First-principles data

formula & symmetry & method & result \\
\hline
lanthanum ruthenium carbide La₃RuC₄ & C2/m, monoclinic & DFT-r2SCAN & conventional cell volume 284.2 Å³; number of formula units Z 2; volume per atom 17.76 Å³ \\
KNaAg₂C₄N₄ & P2/m, monoclinic & DFT-PBEsol & conventional cell volume 241.5 Å³; number of formula units Z 1 \\
Cd₄SeS₃ & Amm2, orthorhombic & Stillinger-Weber (force field) & conventional cell volume 408.4 Å³; number of formula units Z 2 \\
IrCu & Pm-3m & DFT-r2SCAN & conventional cell volume 25.76 Å³; number of formula units Z 1 \\
Ti₂MnRh₂AuGa₂ & P4̄m2, tetragonal & DFT-PBEsol & conventional cell volume (8 atoms) 111.7 Å³ \\
LiCuAl2Te4 & I-4 & DFT-r2SCAN & conventional cell volume 455.8 Å³; number of formula units Z 2; volume per atom 28.49 Å³ \\
rock-salt MgS & Fm-3m & LAK & conventional cell volume 141.1 Å³; number of formula units Z 4; volume per atom 17.64 Å³ \\
Cs₂AgSbI₆ & P4/mmm, tetragonal & DFT-PBEsol & conventional cell volume 420.2 Å³; number of formula units Z 1; volume per atom 42.02 Å³ \\
C15 YFe₂ & Fd3̄m, cubic & BEEF-vdW & conventional cell volume (24 atoms) 397.2 Å³; volume per atom 16.55 Å³ \\
Sc4FeCo3 & Fmmm & DFT-r2SCAN & conventional cell volume 477.1 Å³; number of atoms in the cell 32 \\
MgZn3S4 & P3m1 & MACE-MPA-0+D3(BJ) (machine-learned potential) & conventional cell volume (8 atoms) 161.9 Å³; volume per atom 20.24 Å³ \\
Pd₇Pb intermetallic & Fm3̄m, cubic & DFT-HSE06 & conventional cell volume 506.4 Å³; number of formula units Z 4 \\